{"formula": "Mo2Ru5GaB2", "sg": "P4/mbm", "xc": "DFT (r2SCAN)", "absorption of a small sphere in water (400 to 700 nm) [μm²/μm³]": 8.7, "absorption of a small sphere in water (700 to 1350 nm) [μm²/μm³]": 2.7}
{"formula": "In3Pd2IrMg3", "sg": "#189", "xc": "DFT (r2SCAN)", "absorption of a small sphere in water (400 to 700 nm) [μm²/μm³]": 22, "absorption of a small sphere in water (700 to 1350 nm) [μm²/μm³]": 4.3}
{"formula": "Sn2Al3CuLa3", "sg": "#189", "xc": "DFT (r2SCAN)", "absorption of a small sphere in water (400 to 700 nm) [μm²/μm³]": 13, "absorption of a small sphere in water (700 to 1350 nm) [μm²/μm³]": 3.6}
{"formula": "ordered Sr0.5Ca0.5Ge", "sg": "#26", "xc": "DFT (r2SCAN)", "absorption of a small sphere in water (400 to 700 nm) [μm²/μm³]": 11, "absorption of a small sphere in water (700 to 1350 nm) [μm²/μm³]": 4.7}
{"formula": "YRhPtIn", "sg": "F-43m", "xc": "DFT (r2SCAN)", "absorption of a small sphere in water (400 to 700 nm) [μm²/μm³]": 22, "absorption of a small sphere in water (700 to 1350 nm) [μm²/μm³]": 6.9}
{"formula": "Au3Ag4", "sg": "#12", "xc": "DFT (r2SCAN)", "absorption of a small sphere in water (400 to 700 nm) [μm²/μm³]": 37, "absorption of a small sphere in water (700 to 1350 nm) [μm²/μm³]": 1.1}
{"formula": "MoV8Hf3", "sg": "#156", "xc": "DFT (r2SCAN)", "absorption of a small sphere in water (400 to 700 nm) [μm²/μm³]": 9.8, "absorption of a small sphere in water (700 to 1350 nm) [μm²/μm³]": 3.4}
{"formula": "Ga4RuSr", "sg": "#51", "xc": "DFT (r2SCAN)", "absorption of a small sphere in water (400 to 700 nm) [μm²/μm³]": 14, "absorption of a small sphere in water (700 to 1350 nm) [μm²/μm³]": 6.5}
{"formula": "Sn2RhSr2", "sg": "#12", "xc": "DFT (r2SCAN)", "absorption of a small sphere in water (400 to 700 nm) [μm²/μm³]": 24, "absorption of a small sphere in water (700 to 1350 nm) [μm²/μm³]": 8.0}
{"formula": "LaSc2Zr", "sg": "P4/mmm", "xc": "DFT (r2SCAN)", "absorption of a small sphere in water (400 to 700 nm) [μm²/μm³]": 18, "absorption of a small sphere in water (700 to 1350 nm) [μm²/μm³]": 4.8}
{"formula": "In4ScCa3", "sg": "#123", "xc": "DFT (r2SCAN)", "absorption of a small sphere in water (400 to 700 nm) [μm²/μm³]": 20, "absorption of a small sphere in water (700 to 1350 nm) [μm²/μm³]": 6.5}
{"formula": "La4W3N10", "sg": "I4/mmm", "xc": "DFT (r2SCAN)", "absorption of a small sphere in water (400 to 700 nm) [μm²/μm³]": 8.6, "absorption of a small sphere in water (700 to 1350 nm) [μm²/μm³]": 4.8}
{"formula": "Zn2Ni3La2", "sg": "#12", "xc": "DFT (r2SCAN)", "absorption of a small sphere in water (400 to 700 nm) [μm²/μm³]": 14, "absorption of a small sphere in water (700 to 1350 nm) [μm²/μm³]": 5.0}
{"formula": "AgPd2Sr2", "sg": "#71", "xc": "DFT (r2SCAN)", "absorption of a small sphere in water (400 to 700 nm) [μm²/μm³]": 24, "absorption of a small sphere in water (700 to 1350 nm) [μm²/μm³]": 9.0}
{"formula": "ZnTi4Hf", "sg": "#123", "xc": "DFT (r2SCAN)", "absorption of a small sphere in water (400 to 700 nm) [μm²/μm³]": 16, "absorption of a small sphere in water (700 to 1350 nm) [μm²/μm³]": 4.7}
{"formula": "Sr2Au4ZnSi3", "sg": "P-4m2", "xc": "DFT (r2SCAN)", "absorption of a small sphere in water (400 to 700 nm) [μm²/μm³]": 23, "absorption of a small sphere in water (700 to 1350 nm) [μm²/μm³]": 6.9}